Calculated properties

| compound | space group | method | result |
|---|---|---|---|
| Ra(NH3)2(BH4)2 | Pnc2, orthorhombic | r2SCAN+rVV10 | avg. Bader charge (Ra) 1.65 e; avg. Bader charge (B) 1.77 e; avg. Bader charge (N) -1.19 e; avg. Bader charge (H) -0.20 e |
| Ni2PtSn | P4/mmm, tetragonal | DFT-r2SCAN | avg. Bader charge (Ni) 0.02 e; avg. Bader charge (Pt) -0.89 e; avg. Bader charge (Sn) 0.84 e |
| ordered Zr0.25Ti0.75As | P3m1, trigonal | DFT-r2SCAN | avg. Bader charge (Zr) 1.62 e; avg. Bader charge (Ti) 1.46 e; avg. Bader charge (As) -1.50 e |
| Tl2HgUI6 | P1, triclinic | r2SCAN+U | avg. Bader charge (Tl) 0.63 e; avg. Bader charge (Hg) 0.01 e; avg. Bader charge (U) 2.03 e; avg. Bader charge (I) -0.55 e |
| Zr10Sn3Sb3 | P-62m, hexagonal | DFT-r2SCAN | avg. Bader charge (Zr) 1.05 e; avg. Bader charge (Sn) -1.74 e; avg. Bader charge (Sb) -1.77 e |
| Fr2RbYbF6 | Fm-3m, cubic | DFT-r2SCAN | avg. Bader charge (Fr) 0.94 e; avg. Bader charge (Rb) 0.90 e; avg. Bader charge (Yb) 2.29 e; avg. Bader charge (F) -0.84 e |
| C16H20N8O8Zn | P-1, triclinic | r2SCAN+rVV10 | avg. Bader charge (Zn) 1.36 e; avg. Bader charge (C) 0.70 e; avg. Bader charge (O) -1.26 e; avg. Bader charge (N) -1.32 e; avg. Bader charge (H) 0.40 e |
| DyCo6Ge6 | P6/mmm, hexagonal | DFT-r2SCAN | avg. Bader charge (Dy) 1.52 e; avg. Bader charge (Co) -0.14 e; avg. Bader charge (Ge) -0.12 e |
| Sr3MgRu2O9 | P2_1/c, monoclinic | DFT-r2SCAN | avg. Bader charge (Sr) 1.64 e; avg. Bader charge (Mg) 1.77 e; avg. Bader charge (Ru) 2.11 e; avg. Bader charge (O) -1.21 e |
| Ba2VF6 | P21/c | r2SCAN+U | avg. Bader charge (Ba) 1.72 e; avg. Bader charge (V) 1.58 e; avg. Bader charge (F) -0.84 e |
| Hf2Zn3Ga | Pmm2 | DFT-r2SCAN | avg. Bader charge (Hf) 1.34 e; avg. Bader charge (Zn) -0.62 e; avg. Bader charge (Ga) -0.80 e |
| Sc7Ga2Te2 | Imm2, orthorhombic | DFT-r2SCAN | avg. Bader charge (Sc) 1.26 e; avg. Bader charge (Ga) -2.66 e; avg. Bader charge (Te) -1.76 e |